Calculated properties

formula & space group & system & method & remark & result \\
\hline
Sr8GaRh3O16 & I-42m & - & r²SCAN & - & states at the Fermi level 0.38 per eV per atom \\
LuInV2O8 & I-4m2 & - & PBEsol & without LO-TO splitting & top optical phonon 917 cm-1 \\
chalcopyrite cadmium tin diarsenide & - & - & OFR2 & - & volume 27.9 Å³/atom \\
La3Ga5HfO14 & P321 & - & HSE06 & - & calculated least direct gap 5.64 eV; calculated band gap with spin-orbit coupling 5.57 eV; density 6.30 g/cm³; energy above competing phases -2 meV/atom \\
MoTe2 & P-6m2 & - & HSE06 with spin–orbit coupling & - & undoped conductivity over relaxation time (a, 600 K) 0.00017 ×10¹⁸ per Ω m s; undoped conductivity over relaxation time (a, 900 K) 0.014 ×10¹⁸ per Ω m s \\
thorium(IV) selenide & No. 62 & evaluated at temperature T = 600 K & r2SCAN+rVV10 & - & frequency below which heat is carried in 100 nm grains (50%) 43 cm-1; frequency below which heat is carried in 100 nm grains (90%) 142 cm-1 \\
C21H13CdNO4 & P-1 & - & r2SCAN+rVV10 & - & bulk over shear modulus 2.53; longitudinal sound speed 4.15 km/s; transverse sound speed 2.11 km/s; mean sound speed 2.37 km/s; Debye temperature 325 K; minimum lattice thermal conductivity 0.99 W/(m K) \\
CaSeF$_6$ & No. 12 & - & DD-RSH-CAM & - & onset of strong absorption (10 per μm) 8.711 eV; reflectance at 589 nm 3.582 %; refractive index at 589 nm 1.467; extinction coefficient at 589 nm 0.000; refractive index at 193 nm 1.611; extinction coefficient at 193 nm 0.000 \\
Zn$_{17}$Na$_2$ & No. 166 & - & r²SCAN & - & mean ε2 of the transitions between bands from 800 to 2500 nm 77.9; mean absorption of a small sphere in water from 700 to 1350 nm 2.2 μm² per μm³; mean absorption of a small sphere in water from 400 to 700 nm 8.7 μm² per μm³ \\
Cd$_2$HgTe$_2$Se & No. 36 & - & r2SCAN with spin–orbit coupling & The undoped crystal's own electrons and holes change the coefficient by 10 μV/K or more up to 10¹⁸ per cm³ at 600 K and up to 10¹⁹ at 900 K, and the second set's often at heavier doping and lower temperature too. Those values, of which some even have their sign reversed, hang on the gap, and on giving electrons and holes the same relaxation time. r2SCAN usually makes a gap too narrow. HSE06 gives these bands a gap of 0.78 eV & undoped Seebeck coefficient (a, 300 K) -618 μV/K; undoped Seebeck coefficient (a, 600 K) -306 μV/K; undoped Seebeck coefficient (a, 900 K) -205 μV/K; undoped Seebeck coefficient (b, 300 K) -568 μV/K; undoped Seebeck coefficient (b, 600 K) -296 μV/K; undoped Seebeck coefficient (b, 900 K) -201 μV/K \\
BaN$_3$Cl & No. 11 & evaluated at temperature T = 300 K & r²SCAN & - & cubic forces at classical thermal displacements percent of harmonic 17 \\
FeMn4 & I4/m & - & r²SCAN & not the ground state; doubtful & lowest optical phonon at the zone centre (negative if imaginary) 177.1 cm⁻¹ \\